Q: What does DFT (r2SCAN) give for CaNi$_4$In$_6$ (P$\bar{6}$m2)?
A: The formation enthalpy is -0.22 eV/atom.

Q: What does GW (G0W0@r²SCAN) give for In$_3$AsS$_3$ (Cm)?
A: The calculated smallest direct gap is 1.57 eV, the Z$_{VBM}$ is 0.75, the quasi-particle pole strength at the conduction band bottom is 0.79, the calculated E$_g$^SOC is 1.50 eV and the calculated minimum direct band gap with spin-orbit coupling is 1.57 eV.

Task: estimate the DFT (r2SCAN) result for a randomly substituted solid solution of MnPt$_{1-x}$Rh$_x$ (x = 0.75) (Pm$\bar{3}$m).
Answer: mean absolute spin magnetic moment within Mn atomic spheres 3.96 Bohr magnetons, mean absolute spin magnetic moment within Pt atomic spheres 0.09 Bohr magnetons and mean absolute spin magnetic moment within Rh atomic spheres 0.15 Bohr magnetons

Q: What does DFT (r2SCAN) give for Sr2NpO2N2 (I4/mmm)?
A: The nearest-neighbour Np–N distance is 2.09 Å, the nearest-neighbour Np–O distance is 2.17 Å and the nearest-neighbour Sr–O distance is 2.43 Å.

Q: What does r²SCAN+rVV10 give for trigonal Te(10$\bar{1}$0) on top of rhombohedral RbDyS$_2$(10$\bar{1}$4)?
A: The ideal work of separation (W$_{sep}$) is 0.35 J m-2, the smallest cross-interface atomic separation is 2.83 Å and the interfacial dipole is 0.69 eV.

Task: estimate the DFT (r2SCAN) result for Zr$_3$WN$_6$ (Cmc2$_1$) (at 600 K).
Answer: lattice thermal conductivity κ$_L$ in the a direction 3.8 W/(m·K), lattice thermal conductivity along the b axis 2.6 W/(m·K) and lattice thermal conductivity along the c axis 4.1 W/(m·K)

Task: estimate the r²SCAN with HSE06 band edges result for F substituting for Se (F$_{\mathrm{Se}}$) in Cu$_2$CdSiTeSe$_3$ (Cm) (site 4b at 0.36 0.28 0.22, in the growth that favours it most).
Answer: formation energy at the VBM for charge state +1 0.81 eV, formation energy at the VBM for charge state 0 2.17 eV and formation energy at the VBM for charge state -1 3.72 eV

Task: estimate the hybrid DFT (HSE06) result for CoNi$_7$ (P$\bar{6}$m2) (remark: doubtful: it includes the strain energy of another functional's geometry).
Answer: formation enthalpy 0.02 eV/atom

Q: What does optB86b-vdW give for MgLa$_2$N$_2$ (I4/mmm)?
A: The electronic density of states near the Fermi level (within about 0.2 eV) is 0.379 states/eV per atom.

Q: What does HISS give for Li$_3$CoNi$_5$Ge$_3$ (Imm2)?
A: The calculated band gap E$_g$ is 0.00 eV.

Task: estimate the r²SCAN shifted to the HSE06 gap result for TlY(SO4)2 (P-3m1).
Answer: long-wavelength refractive index 1.62, high-frequency dielectric constant 2.63, refractive index at a wavelength of 589 nm 1.64, long-wavelength birefringence 0.020, birefringence value (Δn) at λ = 589 nm 0.020 and Abbe number 54

Q: What does DFT (r2SCAN) give for Y$_4$PdAu$_3$ (Pmm2)?
A: The optical absorption per unit volume of a small spherical particle in water between 400 and 700 nm is 29 μm²/μm³ and the optical absorption per unit volume of a small spherical particle in water between 700 and 1350 nm is 5.5 μm²/μm³.

Q: What does DFT (r2SCAN) give for Ca3YNi8 (R3m)?
A: The ρλ product along the least favorable axis is 13.7 ×10⁻¹⁶ Ω m² and the spin polarisation of the current is 8 %.

Task: estimate the DFT (r2SCAN) result for Ti5CN4 (Immm).
Answer: stiffness coefficient c$_{11}$ 557 GPa, stiffness coefficient c$_{12}$ 135 GPa, stiffness coefficient c$_{13}$ 177 GPa, stiffness coefficient c$_{22}$ 605 GPa, stiffness coefficient c$_{23}$ 135 GPa and stiffness coefficient c$_{33}$ 557 GPa

Q: What does r²SCAN with HSE06 band edges give for a vacancy on the Ga sublattice (V$_{\mathrm{Ga}}$) in CuAu-ordered GaAlN$_2$ (in the growth that favours it most)?
A: The formation energy at the VBM for charge state +3 is 5.28 eV, the formation energy at the VBM for charge state -2 is 11.51 eV and the formation energy at the VBM for charge state -3 is 14.69 eV.

Q: What does DFT (r2SCAN) give for TaMnRuSn (F$\bar{4}$3m) (at 600 K)?
A: The median mean free path of heat carriers is 19 nm, the median velocity of the phonons responsible for heat conduction is 2.6 km s⁻¹ and the τ$_{median}$ of heat-conducting phonons is 6.8 ps.

Task: estimate the DFT (r2SCAN) result for Zr$_2$CoCu (Amm2).
Answer: ρλ product along the least favorable axis 26.3 ×10⁻¹⁶ Ω m²

Task: estimate the DFT (r2SCAN) result for Ti$_3$Zn (Pm$\bar{3}$n).
Answer: average Bader volume of Ti 14.0 Å^3 and average Bader volume of Zn 21.8 Å^3

Q: What does hybrid DFT (HSE06) give for Cs$_3$Be$_2$F$_8$ (R$\bar{3}$m)?
A: The calculated E$_g$ (one spin channel) is 9.87 eV.

Task: estimate the DFT (r2SCAN) result for NiAlS$_2$ (I2$_1$2$_1$2$_1$) (remark: may be too low, without LO-TO splitting).
Answer: maximum phonon frequency 470 cm⁻¹

Task: estimate the r²SCAN+rVV10 with HSE06 band edges result for the 1L-WSSe (S side down)/Pt(110) interface (remark: this method failed a lab check: a barrier's change between two contacts, against spectra).
Answer: Φ$_{Bn}$ 0.862 eV and Φ$_{Bp}$ 1.07 eV

Q: What does DFT (r2SCAN) give for InGa$_7$N$_8$ (Cm)?
A: The band gap pressure coefficient is 31.9 meV/GPa, the calculated derivative of the band gap with respect to ln V is -5.96 eV and the bulk modulus −V(∂P/∂V) is 187 GPa.

Task: estimate the DFT (r2SCAN) result for Ca$_2$CuAl$_2$ (Immm).
Answer: ρλ product along the least favorable axis 34.1 ×10⁻¹⁶ Ω m²

Task: estimate the BEEF-vdW result for Nb$_3$CuAu$_2$Zn$_6$ (Cmmm).
Answer: atomic volume 16.0 Å^3/atom

Task: estimate the r²SCAN+SOC result for holes in HgZn$_3$Se$_4$ (Pmn2$_1$).
Answer: highest power factor normalised by the relaxation time at 600 K with a Seebeck coefficient of magnitude no less than 100 microvolts per K 17 ×10¹⁰ W/(m K² s)

Task: estimate the DFT (r2SCAN) result for KLi3U4S12 (Im-3).
Answer: CBM effective mass 7.60 m₀

Task: estimate the r²SCAN+rVV10 result for Zn$_3$SbI$_3$ (Pm).
Answer: CBM effective mass 0.24 m₀

As measured, CdSe (P63mc) has a band gap of 1.8 eV (295 K).
Task: estimate the B1WC result for wurtzite CdSe (P6$_3$mc).
Answer: calculated band gap E$_g$ 1.46 eV

Q: What does hybrid DFT (HSE06) give for Cr$_2$Tl (I4/mmm)?
A: The lowest zone-centre optic mode frequency (negative when imaginary) is 129.1 cm⁻¹.

Q: What does DFT (r2SCAN) give for Li$_2$BaSrAsP (P3m1)?
A: The EFG tensor eigenvalue V$_{zz}$ for P is 0.58 ×10²¹ V/m² and the P quadrupolar asymmetry parameter η$_Q$ is 0.00.

Q: What does r²SCAN+rVV10 give for a-HfO$_2$-Al$_2$O$_3$-ZrO$_2$ (25 mol% Al$_2$O$_3$ and 15 mol% ZrO$_2$, balance HfO$_2$) (remark: a learned potential made the glass)?
A: The mass density is 7.00 g/cm^3.

Task: estimate the r²SCAN shifted to the HSE06 gap result for Na$_3$PdCr$_2$S$_6$ (C2/m).
Answer: long-wavelength refractive index 2.92, high-frequency dielectric constant 8.51, refractive index at a wavelength of 589 nm 3.86, long-wavelength birefringence 0.514, birefringence value (Δn) at λ = 589 nm 1.647 and photon energy hν at the 1 per micron onset of direct absorption 1.11 eV